Computed values

| formula | space group | theory | result |
|---|---|---|---|
| Cd4S3Se | P3m1 | DFT-PBEsol | unit cell volume (8 atoms) 205.1 Å³ |
| GeSi3 | P3m1 | CHGNet 0.3.0 (machine-learned potential) | conventional cell volume 84.80 Å³; number of formula units Z 1; volume per atom 21.20 Å³ |
| ScNi4Be8 | I4/mmm | DFT (r2SCAN) | conventional cell volume 251.4 Å³; number of formula units Z 2 |
| L1₂-ordered Pd3Ag | - | hybrid DFT (HSE06) | unit-cell volume 62.06 Å³; number of formula units Z 1 |
| A15 Ta3Au | - | DFT-PBEsol | cell volume V 138.7 Å³; number of atoms in the cell 8 |
| ZnBe4SeS4 | Imm2 | hybrid DFT (HSE06) | unit-cell volume 316.8 Å³; number of atoms in the cell 20 |
| Pt5AlGe | P4/mmm | DFT (r2SCAN) | conventional cell volume (7 atoms) 108.8 Å³ |
| HfSeTe | P3m1 | DFT (LDA) | unit cell volume 75.95 Å³; number of atoms in the cell 3 |